## monoclinic ordered CuIn₀.₅Ga₀.₅TeSe (C2, #5), tellurium monovacancy, at the defect's most favorable μ limit
r²SCAN+rVV10 with HSE06 band edges results
remark: further charges may be stable
ΔEf(q = +2) with the Fermi energy at the VBM: 2.05 eV
ΔEf(q = -1) with the Fermi energy at the VBM: 2.82 eV
ΔEf(q = -2) with the Fermi energy at the VBM: 3.11 eV

## orthorhombic Mg₃MoN₄ (Pmn2₁, #31), aluminum-on-magnesium substitution, 4b (0.25, 0.33, 0.5), μi set by the competing phases the host would decompose into
r²SCAN with HSE06 band edges results
remark: further charges may be stable
ΔEf(q = +1) with the Fermi energy at the VBM: -1.65 eV
ΔEf(q = 0) with the Fermi energy at the VBM: 1.66 eV